First-principles data

compound; space group; case; method; remark; result
CuRhSiS4; #74; -; r2SCAN; -; energy of formation -0.7 eV/atom
CaRe4Si2; #65; -; a learned potential, on a structure that the potential relaxed and DFT didn't; -; "volume by a learned potential, on a structure that it relaxed and DFT didn't 16.77 Å³ per atom; formation energy by a learned potential, on a structure that it relaxed and DFT didn't -0.218 eV per atom; energy above rivals by a learned potential, on a structure that it relaxed and DFT didn't 33 meV per atom"
Y0.25Bi0.75VO4; #141; statistically disordered mixed crystal; r2SCAN; -; "mean nearest neighbour distances (Y–O) 2.38 Å; mean nearest neighbour distances (Bi–O) 2.44 Å"
strontium hexaboride; #221; -; r2SCAN; -; "highest mode slope 10.2 cm-1/GPa; highest mode Gruneisen parameter 1.28; least Gruneisen parameter of modes from 50 cm-1 0.15; bulk modulus 153 GPa"
dihafnium sulfide; #194; +2.4% uniaxial strain along [11-20]; HSE06; -; "density of states within about 0.2 eV of the Fermi level 0.304 states/eV per atom; energy relative to the unstrained cell 6.291 meV/atom; uniaxial stress, positive in tension 3.983 GPa"
ordered Ba0.125Sr0.875NbO3; #221; -; r2SCAN; -; "shear modulus 86.8 GPa; Young's modulus 224 GPa; Poisson ratio 0.29; density 5.89 g/cm³; hydrostatic bulk modulus 177 GPa; universal anisotropy index 0.32"
CsKPdH4; #119; -; PBEsol; -; "shear modulus (Hill average) 5.16 GPa; Young's modulus (Hill average) 13.75 GPa; elastic constant C11 17.34 GPa; elastic constant C12 11.27 GPa; elastic constant C13 9.96 GPa"
SiO2(001) (P41212)/PbSe(100); -; -; r2SCAN+rVV10; -; shortest distance across 2.23 Å
silicon diselenide; #122; v_Se; r2SCAN+rVV10 with HSE06 band edges; -; "transition level above valence band (+2/0) 0.56 eV; transition level below conduction band (+2/0) 2.71 eV; transition level above valence band (0/-1) 2.35 eV; transition level below conduction band (0/-1) 0.93 eV; transition level above valence band (-1/-2) 2.65 eV; transition level below conduction band (-1/-2) 0.63 eV"
Ti2CrRu; #123; -; r2SCAN; -; net moment 0.4 μB/atom
Al2TeS4; #87; -; r2SCAN; -; "shear modulus 23 GPa; Young's modulus 52 GPa"
Na3SbO; Cm; (130) surface; r2SCAN+rVV10; perhaps lowered by a distortion; surface energy 0.4 J/m2
C5H4Br2S4; #14; -; r2SCAN+rVV10; -; band centre from the valence band top (filled shells, Br 4p) -2.61 eV
Li4(OH)3Cl; #11; mobile holes (h⁺); HSE06 + SOC; The holes are so heavy that they may hop rather than move in bands, which the calculation assumes; "Seebeck coefficient at 300 K (doping 1e+18 per cm³) 755 μV/K; Seebeck coefficient at 300 K (doping 1e+19 per cm³) 557 μV/K; Seebeck coefficient at 300 K (doping 1e+20 per cm³) 362 μV/K; Seebeck coefficient at 300 K (doping 1e+21 per cm³) 186 μV/K"
cubic PbTiO3(110) covered by YSF(10-10); -; -; r2SCAN+rVV10 with HSE06 band edges; -; "valence offset (film less substrate) 1.15 eV; conduction offset (film less substrate) 1.98 eV"
Pr3SbSe3; I4132; -; r2SCAN+rVV10; -; energy of formation -1.9 eV/atom
Li2Cr3Si3; #193; -; r2SCAN; -; "largest atomic moment 2.89 μB; magnetisation 0.00 T; size of the spin polarisation at Fermi level 0.00 %; lead of parallel spins over the best other order -82.5 meV per magnetic atom"
ZnGa2Se2S2; #5; electrons in the conduction band; r2SCAN + SOC; -; "highest power factor over relaxation time (with a coefficient of at least 100 microvolt per K, 300 K) 1.8 ×10¹⁰ W/(m K² s); highest power factor over relaxation time (with a coefficient of at least 100 microvolt per K, 600 K) 5.1 ×10¹⁰ W/(m K² s); highest power factor over relaxation time (with a coefficient of at least 100 microvolt per K, 900 K) 20 ×10¹⁰ W/(m K² s)"
AgMgCo2F8; #38; -; r2SCAN+U; -; "mean phonon frequency 258 cm-1; Debye temperature of the mean phonon frequency 495 K; widest phonon gap 0 cm-1; zero point energy 48.0 meV/atom; isochoric specific heat at 298 K 0.642 J/(g K)"
CuMn3F8; #12; -; r2SCAN+U; -; net moment 1.2 μB/atom
Fd-3m MgRh2O4(100) on Fm-3m MgO(100); -; -; r2SCAN+rVV10 with HSE06 band edges; -; "valence offset (film less substrate) 0.457 eV; conduction offset (film less substrate) -3.12 eV"
Pb2Hf2ZrO8; C2/m; -; evGW0@PBEsol; -; calculated band gap 4.7 eV
Ba24ThZr2RuO32; P4/mmm; -; r2SCAN; the magnetic order is undecided; "largest atomic moment 2.13 μB; magnetisation 0.04 T; lead of parallel spins over the best other order 0.0 meV per magnetic atom"
RbAg(NO3)2; #14; -; r2SCAN; -; "electron density of states mass 2.5 m_e; effective density of conduction states at 300 K 1e+20 per cm³; distance to the next conduction band 0.00 eV; hole mass 11 m_e; hole density of states mass 11 m_e; effective density of valence states at 300 K 8.9e+20 per cm³"
CsAt2; #139; -; r2SCAN+rVV10; -; "electron mass (in the ab plane) 1.8 m_e; electron mass (along c) 0.21 m_e"
Ca5NpN5; #12; -; r2SCAN; -; "electrons per atom (filled shells, Np 6d) 2.0; band centre from the valence band top (filled shells, Np 6d) -2.73 eV; electrons per atom (filled shells, Np 5f) 3.8; band centre from the valence band top (filled shells, Np 5f) -1.28 eV; electrons per atom (filled shells, N 2p) 4.4; band centre from the valence band top (filled shells, N 2p) -1.87 eV"
Ca2MgIr2; #15; -; r2SCAN; -; "field gradient Vzz (Ca) 3.18 ×10²¹ V/m²; field gradient's asymmetry (Ca) 0.61; quadrupole coupling size (Ca) 3.14 MHz; highest NQR line (Ca) 0.647 MHz; field gradient Vzz (Mg) -2.61 ×10²¹ V/m²; field gradient's asymmetry (Mg) 0.45"
ScZrNiCu; #38; -; r2SCAN; -; "reflectance (450 nm) 48 %; reflectance (550 nm) 54 %; reflectance (633 nm) 57 %; reflectance (650 nm) 58 %"
LiMgPdSn-type TiFeCoAl; -; -; r2SCAN; -; "largest shear thickness coupling k2 0.2 %; largest clamped film e31f 0.40 C/m²; largest harvesting figure 0.34 GPa"
K3NpO4(OH)2·2H2O(100) slab; #14; H termination above O and K, from the bulk band edges; r2SCAN; -; surface ionization energy 4.4 eV
ordered In0.5Al0.5Se; #62; -; r2SCAN+rVV10; -; energy of formation -0.7 eV/atom
Y2CoSnO6; P21/c; -; HSE06+D3; -; volume 12 Å³/atom